* Sr2Be3Al2O8 (Pmn21): r2SCAN energy of formation -3.05 eV/atom
* Hf2MoC3 (P-3m1): r2SCAN energy of formation -0.71 eV/atom
* orthorhombic B1 Ga1 P2 (Pmc21): PET-OMAD-S (machine-learned potential) energy of formation -0.26 eV/atom
* L10 TiRh: r2SCAN+rVV10 energy of formation -0.79 eV/atom; vs expt.: TiRh (phase not stated): formation enthalpy = -143 kJ/mol (calorimetry at 1400 K, high-temperature mixing calorimetry)
* orthorhombic In3 Sr2 (Cmce): r2SCAN energy of formation -0.52 eV/atom
* cubic zirconium vanadate (Pa-3): HSE06 energy of formation -2.80 eV/atom
* CsCl-type MgPd (Pm-3m), no spin: r2SCAN+rVV10 energy of formation -0.70 eV/atom
* KAgZn3SO3 (Cm): PBEsol energy of formation -1.01 eV/atom
* monoclinic Pt1 S6 Sn1 Ti1 (Cm), two-dimensional structure, 1 layer thick: rVV10 energy of formation -0.68 eV/atom
* orthorhombic Cs1 F6 Mo1 Pb1 (Imma): r2SCAN+U energy of formation -2.79 eV/atom
* hexagonal Au4 Ge2 Hf3 (P-62m): r2SCAN energy of formation -0.49 eV/atom
* orthorhombic Bi4 O4 Se3 (Amm2): SevenNet-0 (machine-learned potential) energy of formation -0.89 eV/atom
* monoclinic Ge4 Mg1 Na7 Sc1 Se12 (P2): r2SCAN energy of formation -1.07 eV/atom
* rhombohedral K2Sn2O3: r2SCAN+rVV10 energy of formation -1.63 eV/atom
* V0.25Ge0.75S (Pnma), random solid solution: r2SCAN+rVV10 (remark: The cell didn't keep the structure that is given, since its atoms moved up to 1.7 Å from their sites and it was strained by 5%, so its values are those of a distorted form) energy of formation -0.42 eV/atom
* triclinic C13H12Cl3N3Zn (P-1): r2SCAN+rVV10 energy of formation -0.27 eV/atom